Calculated properties

Formula & Symmetry & System & Theory & Result & lab value \\
\hline
Fe$_2$VSe$_4$ & Cm, no. 8 & - & r2SCAN+rVV10 & net moment 0.00 μB per atom & - \\
In$_4$Ge$_4$Si$_4$AsP$_3$ & P2$_1$, no. 4 & - & a fit to the RPA's screening (on r2SCAN's bands) & inverse range of the screening 1.19 Å⁻¹ & - \\
RbCuHfTe$_2$Se & Cmcm, no. 63 & - & r2SCAN+rVV10 & quadrupole coupling size (Cu) 10.4 MHz; highest NQR line (Cu) 5.44 MHz; field gradient Vzz (Hf) -7.04 ×10²¹ V/m²; field gradient's asymmetry (Hf) 0.45; quadrupole coupling size (Hf) 574 MHz; highest NQR line (Hf) 120 MHz & - \\
Rb$_2$ZrBr$_6$(111) surface & Fm$\bar{3}$m, no. 225 & 6.1 Å film & DFT-PBEsol & computed band gap 2.87 eV & - \\
SrMnGa$_2$Ge & P4/mmm, no. 123 & - & DFT-r2SCAN & permittivity at 633 nm (ε1) 5.4; permittivity at 633 nm (ε2) 21 & - \\
OsTe2 & Pnnm & - & DFT-r2SCAN & bulk modulus 130 GPa & - \\
alpha-LiAlSiO$_4$ & R3, no. 146 & - & DFT-r2SCAN & energy above hull 0.0 meV/atom; cohesive energy 6.07 eV/atom; density 2.67 g/cm³ & LiAlSiO4 (hexagonal scalenohedral): density = 2.64 g/cm³ \\
Cd$_{16}$TeS$_{15}$ & Im$\bar{3}$m, no. 229 & - & r2SCAN+rVV10 & shear modulus 39 GPa; Young's modulus 102 GPa & - \\
CaGa$_2$Sb$_2$ & P6$_3$/mmc, no. 194 & - & r2SCAN+rVV10 & plasma frequency 0.90 eV; rms Fermi velocity 5.04 ×10⁵ m/s; resistivity times mean free path 313 ×10⁻¹⁶ Ω m²; lowest plasma frequency 0.79 eV; highest plasma frequency 1.08 eV; resistivity times mean free path along best axis 237 ×10⁻¹⁶ Ω m² & - \\
LaNbMnGe$_2$ & I$\bar{4}$m2, no. 119 & - & DFT-r2SCAN & resistivity times mean free path along worst axis 31.2 ×10⁻¹⁶ Ω m²; spin polarisation of current -31 % & - \\
Mn$_5$NiPd$_6$ & Immm, no. 71 & - & DFT-r2SCAN & mean Bader basin volume (Mn) 11.2 Å³; mean Bader basin volume (Ni) 12.3 Å³; mean Bader basin volume (Pd) 17.4 Å³ & - \\
Zr4SiC5 & R3m & - & r2SCAN+rVV10 & volume 15.1 Å³ per atom & - \\